Calculated properties

DFT-r2SCAN gives SrCa14Eu(O2)16 (Cm) a unit cell volume of 1176 Å³ and a number of atoms in the cell of 96.

SevenNet-l3i5 (machine-learned potential) gives HfZrSe4 (P21/m) a unit cell volume of 280.5 Å³, a number of atoms in the cell of 12 and a volume per atom of 23.38 Å³.

DFT-PBE gives Ti2ZrMoC4 (C2/m) a unit cell volume (16 atoms) of 173.8 Å³ and a volume per atom of 10.86 Å³.

DFT-r2SCAN gives YRhGa (Pnma) a unit cell volume of 226.0 Å³ and a number of atoms in the cell of 12.

r²SCAN+U gives Cr2ThSi2O8 (P422) a unit cell volume (13 atoms) of 144.7 Å³.

r²SCAN+D4 predicts that monoclinic SbCl3F6 (P2_1/c) has a unit cell volume of 748.0 Å³ and a number of atoms in the cell of 40.

LAK predicts that CdI2-type cobalt bromide has a unit cell volume of 78.12 Å³ and a number of atoms in the cell of 3.

SevenNet-l3i5 (machine-learned potential) predicts that tetragonal CrTaNbC3 (I4mm) has a unit cell volume (12 atoms) of 128.3 Å³ and a volume per atom of 10.69 Å³.

PET-MAD-S 1.6 (machine-learned potential) predicts that SnGeP2 (I-42d) has a unit cell volume of 359.6 Å³ and a number of formula units Z of 4.

r²SCAN+rVV10 gives tetragonal Mg2SeS (P4/mmm) a unit cell volume (4 atoms) of 75.64 Å³ and a volume per atom of 18.91 Å³.

r²SCAN+D4 gives orthorhombic SiS (silicon monosulfide) (Cmc2_1) a unit cell volume (Z = 4) of 178.2 Å³ and a volume per atom of 22.28 Å³.

DFT-PBEsol predicts that tetragonal Mo2C (dimolybdenum carbide) (I4/mcm) has a unit cell volume (Z = 4) of 137.6 Å³.

DFT-HSE06 gives orthorhombic KHg2PSe4 (I222) a unit cell volume of 454.9 Å³ and a number of formula units Z of 2.

GFN1-xTB (tight binding) gives orthorhombic InAl4P3As2 (Imm2) a unit cell volume of 445.6 Å³, a number of atoms in the cell of 20 and a volume per atom of 22.28 Å³.

MACE-MPA-0 (machine-learned potential) gives tetragonal CsErS4 (P4/nbm) (remark: not the ground state) a unit cell volume of 308.6 Å³ and a number of atoms in the cell of 12.

DFT-r2SCAN gives rhombohedral Sn2HgZnS4 (R3m) a unit cell volume (hexagonal axes) of 670.5 Å³ and a number of formula units Z of 3.

r²SCAN+rVV10 gives tetragonal Pb3SbTe2 (I4/mmm) a unit cell volume of 397.7 Å³ and a number of formula units Z of 2.

DFT-r2SCAN predicts that EuAu2Si2 (I4/mmm) has a unit cell volume (Z = 2) of 192.2 Å³.

SevenNet-0 (machine-learned potential) gives Mg2SnSiN4 (P21) a unit cell volume of 199.9 Å³, a number of formula units Z of 2 and a volume per atom of 12.49 Å³.

DFT-PBE gives orthorhombic TiMoSi4 (Cmme) a unit cell volume of 334.6 Å³, a number of atoms in the cell of 24 and a volume per atom of 13.94 Å³.

DFT-HSE06 predicts that cubic Ti3Cu (Fm-3m) (remark: doubtful: the cells may be in different spin or electronic states, so their differences needn't come from the stated change) has a unit cell volume of 260.1 Å³, a number of atoms in the cell of 16 and a volume per atom of 16.26 Å³.

SevenNet-0 (machine-learned potential) predicts that Al2PBr (P4/mmm) has a unit cell volume of 80.40 Å³ and a number of atoms in the cell of 4.

PBEsol+D3(BJ) gives cubic Na2InSn (F-43m) a unit cell volume (Z = 4) of 384.0 Å³.

DFT-HSE06 predicts that Cu2MgSiSe4 (Pmn21) has a unit cell volume of 356.8 Å³ and a number of atoms in the cell of 16.

MACE-MPA-0 (machine-learned potential) predicts that rhombohedral Ta2Nb5Co6 (R-3m) has a unit cell volume (hexagonal axes) of 563.6 Å³ and a number of atoms in the cell of 39.

DFT-PBEsol gives monoclinic CoNi2Au3Sn6 (C2/m) a unit cell volume of 459.0 Å³ and a number of formula units Z of 2.

DFT (LDA) predicts that trigonal In2PAs (P3m1) has a unit cell volume (8 atoms) of 209.9 Å³ and a volume per atom of 26.24 Å³.

DFT-r2SCAN gives orthorhombic DyRu2SiC (Cmcm) a unit cell volume (Z = 4) of 297.8 Å³.

PBEsol+D3 gives CsRb3TeHI (Imm2) a unit cell volume of 566.9 Å³ and a number of atoms in the cell of 14.

DFT-PBEsol gives rhombohedral MgBe2Zn2S5 (R3m) a unit cell volume (hexagonal axes) of 533.3 Å³ and a number of formula units Z of 3.

DFT-PBEsol predicts that B5AlN5P (P3m1) has a unit cell volume of 90.20 Å³, a number of formula units Z of 1 and a volume per atom of 7.516 Å³.

r²SCAN+rVV10 gives tetragonal In2SbP (I-42d) a unit cell volume of 474.9 Å³ and a number of formula units Z of 4.